DFT results

We ran r²SCAN+D4 on hexagonal GST and found that its cell volume (9 atoms) is 276.5 Å³.